Crystal, Space group, Functional, Remark, Result
HfZrN2, R3m, r²SCAN, -, cell volume (hexagonal axes) 178.9 Å³; number of formula units Z 3; volume per atom 14.91 Å³
Cd3SSe2, I4/mmm, optB88-vdW, -, volume of the unit cell (Z = 2) 269.2 Å³
PtCd3, C2/m, N12, -, volume of the conventional unit cell (Z = 2) 149.2 Å³
Nb5CoRu5Pt, Imm2, GGA-PBEsol, -, unit cell volume 359.5 Å³; number of formula units Z 2; volume per atom 14.98 Å³
Ga2NP, P3m1, rSCAN, doubtful: the cell isn't fully relaxed, cell volume V (8 atoms) 124.5 Å³
Zr2SiGeO8, I-4m2, GGA-PBEsol, -, cell volume V 272.0 Å³; number of formula units Z 2; volume per atom 11.33 Å³
MoPt2Te6, C2/m, r²SCAN+rVV10, -, unit cell volume 473.6 Å³; number of formula units Z 2
In3N2Sb, I-4m2, GGA-PBE, -, volume of the unit cell (12 atoms) 259.1 Å³; volume per atom 21.59 Å³
Rb3Ag3Bi2, R-3m, r²SCAN+rVV10, -, "volume of the unit cell (hexagonal axes, 24 atoms) 813.8 Å³"
KN3, R-3m, r²SCAN, -, unit cell volume (hexagonal axes) 243.1 Å³; number of formula units Z 3; volume per atom 20.26 Å³
V9Re4, R-3m, GGA-PBEsol, -, "volume of the unit cell (hexagonal axes, 39 atoms) 520.0 Å³"
NaCaB5O6(OH)6·5H2O, P-1, SCAN, -, unit cell volume (80 atoms) 660.0 Å³
Ti3Os, Immm, r²SCAN, -, unit cell volume (8 atoms) 126.1 Å³
dhcp Au, -, RPBE, -, unit cell volume (4 atoms) 75.25 Å³
Sc4P3S, Cmmm, r²SCAN, -, unit cell volume 296.2 Å³; number of atoms in the cell 16
Ba2TiO4, P21/c, r²SCAN0, -, unit cell volume (28 atoms) 492.2 Å³; volume per atom 17.58 Å³
BaTiPdAs2, I-4m2, r²SCAN, -, unit cell volume 230.5 Å³; number of atoms in the cell 10
columbite CoNb2O6, -, r²SCAN+rVV10, -, volume of the unit cell (Z = 4) 402.5 Å³
C13H12ClNO, P21, r²SCAN+rVV10, -, unit cell volume 526.4 Å³; number of atoms in the cell 56
MgFe3O5, Cmcm, r²SCAN+U, -, volume of the conventional unit cell (36 atoms) 358.6 Å³
MgSb4Te4, P-3m1, r²SCAN+rVV10, -, unit cell volume (Z = 1) 279.6 Å³; volume per atom 31.07 Å³
1T-HfS2, P-3m1, LDA, -, unit cell volume 62.17 Å³; number of formula units Z 1
Li5Fe6P6, Cmm2, GGA-PBEsol, -, cell volume (Z = 2) 462.1 Å³; volume per atom 13.59 Å³
K2YCuSb2, P-4m2, r²SCAN, -, cell volume (Z = 1) 191.8 Å³; volume per atom 31.96 Å³